{"formula": "WTeO6", "sg": "P4/mmm", "xc": "PBEsol", "volume of the conventional unit cell [Å³]": 109.0, "number of formula units Z": 1}
{"formula": "HgZn3S2Se2", "sg": "Pm", "xc": "PBEsol", "volume of the conventional unit cell [Å³]": 177.5, "number of atoms in the cell": 8, "volume per atom [Å³]": 22.19}
{"formula": "ZrSi", "sg": "Cmmm", "xc": "PBEsol", "volume of the conventional unit cell (4 atoms) [Å³]": 70.97}
{"formula": "Sr2Y2CP2", "sg": "P4/mmm", "xc": "r2SCAN", "volume of the conventional unit cell (Z = 10) [Å³]": 2015}
{"formula": "MnAl3Ge", "sg": "P-1", "xc": "r2SCAN", "volume of the conventional unit cell [Å³]": 152.2, "number of formula units Z": 2}
{"formula": "IrPtCuAl3", "sg": "Pmm2", "xc": "BEEF-vdW", "volume of the conventional unit cell [Å³]": 101.3, "number of formula units Z": 1}
{"formula": "Rb2SnTe3O12", "sg": "R-3m", "xc": "r2SCAN", "volume of the conventional unit cell (hexagonal axes) [Å³]": 797.6, "number of formula units Z": 3, "volume per atom [Å³]": 14.77}
{"formula": "Hf2GeN", "sg": "P63/mmc", "xc": "r2SCAN", "volume of the conventional unit cell (8 atoms) [Å³]": 121.4, "volume per atom [Å³]": 15.18}
{"formula": "TaRuCo2", "sg": "P4/mmm", "xc": "r2SCAN", "volume of the conventional unit cell (4 atoms) [Å³]": 50.70}
{"formula": "ordered In0.5Al1.5O3", "sg": "Pna21", "xc": "r2SCAN", "volume of the conventional unit cell [Å³]": 402.4, "number of atoms in the cell": 40}
{"formula": "TaNi2Al5", "sg": "I4/mmm", "xc": "HSE06", "volume of the conventional unit cell (16 atoms) [Å³]": 220.4}
{"formula": "NaTiO(AsO4)", "sg": "P21/c", "xc": "r2SCAN+rVV10", "volume of the conventional unit cell [Å³]": 379.8, "number of atoms in the cell": 32}
{"formula": "HfGeSi2O8", "sg": "P2", "xc": "PBEsol", "volume of the conventional unit cell (12 atoms) [Å³]": 123.7}
{"formula": "Al2NP", "sg": "P-6m2", "xc": "rev-vdW-DF2", "volume of the conventional unit cell (Z = 1) [Å³]": 81.19, "volume per atom [Å³]": 20.30}
{"formula": "ordered Hf0.25Zr0.75Se2", "sg": "I-42m", "xc": "GFN1-xTB (tight binding)", "volume of the conventional unit cell (24 atoms) [Å³]": 581.5}
{"formula": "LaRuH3", "sg": "Pm-3m", "xc": "r2SCAN", "volume of the conventional unit cell [Å³]": 53.65, "number of formula units Z": 1}
{"formula": "AlInSbBi", "sg": "Pmm2", "xc": "PET-OMAD-S+D3(BJ) (machine-learned potential)", "volume of the conventional unit cell (Z = 1) [Å³]": 128.1, "volume per atom [Å³]": 32.02}
{"formula": "Hf2MnO3", "sg": "P-62c", "xc": "PET-OMat-S (machine-learned potential)", "volume of the conventional unit cell (12 atoms) [Å³]": 149.0}
{"formula": "Mn2FePdNi2", "sg": "P4mm", "xc": "SevenNet-0 (machine-learned potential)", "remark": "doubtful: it relaxed to a cell whose proportions differ from the given one's by over 8%", "volume of the conventional unit cell [Å³]": 76.44, "number of atoms in the cell": 6}
{"formula": "SiPb", "sg": "Fm-3m", "xc": "PBE", "volume of the conventional unit cell (Z = 4) [Å³]": 201.5}
{"formula": "CrTiNbO6", "sg": "P42nm", "xc": "r2SCAN+U", "volume of the conventional unit cell (Z = 2) [Å³]": 193.1, "volume per atom [Å³]": 10.73}
{"formula": "Co3NiSi8", "sg": "C2/m", "xc": "MACE-MPA-0 (machine-learned potential)", "volume of the conventional unit cell [Å³]": 313.1, "number of atoms in the cell": 24, "volume per atom [Å³]": 13.04}
{"formula": "MgPd5AlGa", "sg": "Fmm2", "xc": "PBEsol", "volume of the conventional unit cell [Å³]": 465.4, "number of formula units Z": 4, "volume per atom [Å³]": 14.54}
{"formula": "C24H20ClNO2S2", "sg": "P-1", "xc": "rVV10", "volume of the conventional unit cell [Å³]": 1049, "number of formula units Z": 2}